Cs2PbBrI3 (Immm) was studied in DFT (r2SCAN), where its longest Br–neighbour distance in the first coordination sphere equals 2.967 Å.
La2PdPt3In2 (P3m1) was studied in DFT (r2SCAN), where its plasma energy ħω_p equals 4.39 eV, its Fermi-surface rms average of vF equals 5.89 ×10⁵ m/s, its electrical resistivity times electron MFP equals 16.4 ×10⁻¹⁶ Ω m², its min. plasma freq. equals 3.17 eV, its maximum plasma frequency equals 4.89 eV and its ρλ product along the best axis equals 13.5 ×10⁻¹⁶ Ω m².